Simulation summary

Q: What does HSE06 give for MgHg3S2Te2 [#160]?
A: The unit cell volume (hexagonal axes, 24 atoms) is 721.5 Å³.

Task: estimate the HSE06 result for Y4Au3Zn [#123].
Answer: unit-cell volume (Z = 1) 185.3 Å³

Q: What does vdW-DF-cx give for CuMnO2 [#12]?
A: The unit cell volume (Z = 2) is 90.08 Å³.

Task: estimate the r2SCANh result for NaBiTi2O2F8 [P1].
Answer: volume of the conventional unit cell (14 atoms) 199.6 Å³

Task: estimate the PET-OMat-S (machine-learned potential) result for CoPdAs [P4/nmm].
Answer: volume of the unit cell 84.33 Å³, number of atoms in the cell 6 and volume per atom 14.05 Å³

Q: What does PBEsol give for Cu3Bi [#139]?
A: The unit cell volume (Z = 2) is 123.1 Å³.

Task: estimate the MACE-MPA-0 (machine-learned potential) result for Sr2ScNbO6 [#25].
Answer: volume of the conventional unit cell 139.4 Å³, number of atoms in the cell 10 and volume per atom 13.94 Å³

Task: estimate the RPBE result for phenakite-type Li2BeF4.
Answer: cell volume (hexagonal axes) 1502 Å³ and number of formula units Z 18

Task: estimate the HSEsol result for Cs2AgGaBr6 [#123].
Answer: conventional cell volume 309.9 Å³ and number of atoms in the cell 10

Q: What does PBEsol give for RuCoIrSi6 [Imm2]?
A: The unit cell volume is 253.0 Å³ and the number of atoms in the cell is 18.

Task: estimate the r2SCAN result for Ni12AlAgCu2 [#2].
Answer: conventional cell volume (16 atoms) 178.5 Å³ and volume per atom 11.16 Å³

Q: What does PBEsol give for NpPt2Ge2 [I4/mmm] (remark: not the ground state)?
A: The conventional cell volume is 178.0 Å³ and the number of formula units Z is 2.

Q: What does PBEsol give for Al4AsP3 [#215]?
A: The unit cell volume is 168.4 Å³ and the number of atoms in the cell is 8.

Task: estimate the HSE06 result for Li3Ag3In2Al4Se12 [#82].
Answer: unit cell volume (48 atoms) 1202 Å³

Q: What does r2SCAN+D3(BJ) give for C4H6Cl10Si4 [#2]?
A: The unit cell volume is 447.1 Å³ and the number of formula units Z is 1.

Task: estimate the r2SCAN result for TiMnRh6 [#123].
Answer: cell volume 111.0 Å³ and number of formula units Z 1

Q: What does MACE-MPA-0 (machine-learned potential) give for AlIn3SbAs3 [#160]?
A: The cell volume (hexagonal axes) is 708.6 Å³, the number of formula units Z is 3 and the volume per atom is 29.53 Å³.

Task: estimate the PBEsol result for SrPtWO6 [#149].
Answer: volume of the unit cell (Z = 1) 125.9 Å³ and volume per atom 13.99 Å³

Q: What does r2SCAN give for Pb3Ge5 [#38]?
A: The volume of the unit cell (16 atoms) is 472.1 Å³.

Q: What does MACE-MPA-0 (machine-learned potential) give for CsAlSTe [#25]?
A: The unit cell volume (Z = 1) is 146.6 Å³.

Q: What does r2SCAN+rVV10 give for MgZn2P2 [I-42d]?
A: The conventional cell volume is 372.2 Å³ and the number of atoms in the cell is 20.

Q: What does MACE-MPA-0 (machine-learned potential) give for YPdGaO4 [#107]?
A: The volume of the unit cell (14 atoms) is 179.4 Å³.

Task: estimate the r2SCAN result for Na3Sc2V3O12 [#230].
Answer: volume of the conventional unit cell 1987 Å³ and number of formula units Z 8

Q: What does r2SCAN+rVV10 give for KNa2PuCl6 [R3]?
A: The cell volume (hexagonal axes) is 841.2 Å³, the number of formula units Z is 3 and the volume per atom is 28.04 Å³.

Task: estimate the r2SCAN result for LaIn3O6 [#148].
Answer: cell volume (hexagonal axes) 465.3 Å³ and number of atoms in the cell 30

Q: What does PET-MAD-S 1.6 (machine-learned potential) give for Te3MoO12 [#83]?
A: The cell volume (Z = 1) is 207.5 Å³.

Q: What does LDA give for H2InFeS4 [#6]?
A: The cell volume V is 127.5 Å³, the number of atoms in the cell is 8 and the volume per atom is 15.94 Å³.

Task: estimate the PW91 result for AuCu I (remark: doubtful: it relaxed to a cell whose proportions differ from the given one's by over 8%).
Answer: volume of the conventional unit cell 30.38 Å³ and number of formula units Z 1

Q: What does r2SCAN+rVV10 give for Tl2Cu2UTe4 [#12]?
A: The unit cell volume is 523.4 Å³, the number of atoms in the cell is 18 and the volume per atom is 29.08 Å³.

Task: estimate the r2SCAN result for HgIn4Sb4S [#160].
Answer: unit-cell volume (hexagonal axes, Z = 3) 1009 Å³

Q: What does r2SCAN give for Sr6PtAu2 [#58]?
A: The unit-cell volume is 733.7 Å³ and the number of formula units Z is 2.

Task: estimate the r2SCAN result for Hf2CoIr [#225].
Answer: cell volume (Z = 4) 269.0 Å³